First-principles data

formula; space group; system; method; result
Na4MgTeO6; C2; hydrogen in an interstitial position (H_i), under the most favorable growth conditions for the defect; r2SCAN with HSE06 band edges; defect formation energy E^f for a mid-gap Fermi level 0.65 eV
Pnnm In4Te3(010) on F-43m BP(110); -; -; r2SCAN+rVV10 with HSE06 band edges; "valence-band offset (film minus the substrate) 0.253 eV; conduction-band offset (film minus the substrate) -1.23 eV"